Calculated properties

According to PBEsol, the yttrium gallium oxide YGaO3 (No. 161) has an average high-frequency dielectric constant of 4.521, a direction-averaged CLTE at 300 K of 4.785 ppm/°C, a Grüneisen constant γ at 300 K of 0.655, a heat capacity at constant pressure (300 K) of 98.95 J/(mol K), a 298.15 K entropy of 98.90 J/(mol K) and a static refractive index n(0) averaged over directions of 2.126.
According to PBEsol+DMFT, CoNiPt2 (Pmmm) (Pmmm order with 50% unlike pairs) has a Sommerfeld parameter γ of 50.16 mJ/(mol K²).
According to r2SCAN, intermetallic Mg3FePd12 (No. 123) has an E_hull of 11 meV/atom, an E_coh per atom of 4.07 eV/atom, a DOS at E_F of 0.93 per eV per atom, an unrenormalised electronic heat capacity coefficient of 35.0 mJ/(mol K²) and a theoretical density of 9.74 g/cc.
According to r2SCAN, the scandium aluminum nitride Sc6Al2N (No. 225) has an E_hull of 50 meV/atom, an E_coh per atom of 4.76 eV/atom, a DOS at E_F of 0.90 per eV per atom, an unrenormalised electronic heat capacity coefficient of 19.17 mJ/(mol K²) and a theoretical density of 3.22 g/cc.
At the r2SCAN+rVV10 level, SiSeS (No. 65) shows a S_vib(50 K) of 12.0 J/(mol K), a S_vib(100 K) of 30.6 J/(mol K), a S_vib(200 K) of 61.5 J/(mol K), a S_vib(298 K) of 85.2 J/(mol K), a S_vib(600 K) of 132.9 J/(mol K) and a S_vib(1000 K) of 169.8 J/(mol K).
At the r2SCAN level, ScV4Ru5 (P4/mmm) shows an E_hull of 21 meV/atom, an E_coh per atom of 5.80 eV/atom, a DOS at E_F of 0.91 per eV per atom, an unrenormalised electronic heat capacity coefficient of 21.4 mJ/(mol K²) and a theoretical density of 8.97 g/cc.
At the r2SCAN level, ScSe2 (C2/m) shows a S_vib(50 K) of 12.6 J/(mol K), a S_vib(100 K) of 38.1 J/(mol K), a S_vib(200 K) of 79.2 J/(mol K), a S_vib(298 K) of 106.5 J/(mol K), a S_vib(600 K) of 157.5 J/(mol K) and a S_vib(1000 K) of 195.3 J/(mol K).
According to r2SCAN, the barium indium germanide Ba8In2Ge (No. 12) has an E_hull of 30 meV/atom, an E_coh per atom of 2.67 eV/atom, a DOS at E_F of 0.36 per eV per atom, an unrenormalised electronic heat capacity coefficient of 9.3 mJ/(mol K²) and a theoretical density of 4.67 g/cc.
According to PBEsol+DMFT, the lead chromium oxide Pb2CrO4 (No. 139) has a Sommerfeld parameter γ of 38.892 mJ/(mol K²).
At the r2SCAN+U level, Ba2CoSi2O7 (P-421m) shows a S_vib(50 K) of 23 J/(mol K), a S_vib(100 K) of 74 J/(mol K), a S_vib(200 K) of 172 J/(mol K), a S_vib(298 K) of 250 J/(mol K), a S_vib(600 K) of 421 J/(mol K) and a S_vib(1000 K) of 564 J/(mol K).
According to r2SCAN, the titanium gold nitride Ti2AuN (No. 63) has an E_hull of 0.0 meV/atom, an E_coh per atom of 5.65 eV/atom, a DOS at E_F of 0.36 per eV per atom, an unrenormalised electronic heat capacity coefficient of 3.36 mJ/(mol K²), a theoretical density of 9.60 g/cc and a formation energy with SOC of -1.278 eV/atom.
At the r2SCAN level, Au2Zn8Ga (C2/m) shows an E_hull of 65 meV/atom, an E_coh per atom of 2.02 eV/atom, a DOS at E_F of 0.27 per eV per atom, an unrenormalised electronic heat capacity coefficient of 6.9 mJ/(mol K²), a theoretical density of 9.74 g/cc and a formation energy with SOC of -0.072 eV/atom.
At the r2SCAN level, intermetallic LaFe2Ni3 (No. 191) shows an E_hull of 52 meV/atom, an E_coh per atom of 4.67 eV/atom, a DOS at E_F of 0.42 per eV per atom, an unrenormalised electronic heat capacity coefficient of 6.00 mJ/(mol K²) and a theoretical density of 7.94 g/cc.
At the r2SCAN+rVV10 level, In3AsTe3 (No. 8) shows an isochoric molar heat capacity at 50 K of 85.4 J/(mol K), an isochoric molar heat capacity at 100 K of 135.1 J/(mol K), an isochoric molar heat capacity at 200 K of 162.4 J/(mol K), an isochoric molar heat capacity at 298 K of 168.7 J/(mol K), an isochoric molar heat capacity at 600 K of 172.9 J/(mol K) and an isochoric molar heat capacity at 1000 K of 174.3 J/(mol K).
At the r2SCAN level, Hf3Zr2N4 (C2/m) shows an E_hull of 44 meV/atom, an E_coh per atom of 7.24 eV/atom, a DOS at E_F of 0.33 per eV per atom, an unrenormalised electronic heat capacity coefficient of 6.93 mJ/(mol K²), a theoretical density of 10.9 g/cc and a formation energy with SOC of -1.724 eV/atom.
At the PBEsol+DMFT level, Nb2ZrSe4Te2 (No. 164) shows a Sommerfeld parameter γ of 15.768 mJ/(mol K²).
At the r2SCAN level, intermetallic Fe5CoGa2 (No. 55) shows an E_hull of 24 meV/atom, an E_coh per atom of 4.35 eV/atom, a DOS at E_F of 0.37 per eV per atom, an unrenormalised electronic heat capacity coefficient of 7.04 mJ/(mol K²) and a theoretical density of 8.21 g/cc.
According to PBEsol+DMFT, the (11-20) facet of barium tantalum rhodium oxide BaTaRhO6 (No. 149) (d_slab = 7.9 Å) has a Sommerfeld parameter γ of 27.234 mJ/(mol K²).
At the r2SCAN level, SrLa2Ta2N6 (I4/mmm) shows an isochoric molar heat capacity at 50 K of 53 J/(mol K), an isochoric molar heat capacity at 100 K of 117 J/(mol K), an isochoric molar heat capacity at 200 K of 187 J/(mol K), an isochoric molar heat capacity at 298 K of 221 J/(mol K), an isochoric molar heat capacity at 600 K of 257 J/(mol K) and an isochoric molar heat capacity at 1000 K of 267 J/(mol K).
According to r2SCAN, harmonic, perovskite HoScO3 has an upper-to-lower edge frequency ratio of the lowest phonon band gap (r2SCAN, 1 if no gap) of 1.02, a zero-point energy (ZPE) calculated with r2SCAN of 62.3 meV/atom and a vibrational entropy S_vib at 298 K (r2SCAN) of 102.0 J/(mol K).
According to r2SCAN, the strontium rhodium zinc boride SrRh2Zn2B (No. 123) has an E_hull of 1 meV/atom, an E_coh per atom of 4.15 eV/atom, a DOS at E_F of 0.47 per eV per atom, an unrenormalised electronic heat capacity coefficient of 6.66 mJ/(mol K²) and a theoretical density of 7.27 g/cc.
According to PBEsol+DMFT, Mo2Re2S3Te5 (No. 156) has a Sommerfeld parameter γ of 19.21 mJ/(mol K²).
As measured, V (Im-3m) has a linear thermal expansion coefficient of 8.3 10⁻⁶/K (286 to 373 K), a Grüneisen parameter of 1.36 (298 K, heat capacity taken from Debye model, expansion and bulk modulus), a heat capacity of 25.6 J/(mol K) (273 K) and a standard entropy of 28.91 J/(mol K) (bcc, 298.15 K). At the PBEsol level, body-centered cubic V (initial structure: BCC) shows a direction-averaged CLTE at 300 K of 8.063 ppm/°C, a Grüneisen constant γ at 300 K of 1.539, a heat capacity at constant pressure (300 K) of 24.59 J/(mol K) and a 298.15 K entropy of 30.00 J/(mol K).
At the r2SCAN level, intermetallic MgCu5 (No. 189) shows an E_hull of 52 meV/atom, an E_coh per atom of 3.54 eV/atom, a DOS at E_F of 0.29 per eV per atom, an unrenormalised electronic heat capacity coefficient of 4.02 mJ/(mol K²) and a theoretical density of 7.59 g/cc.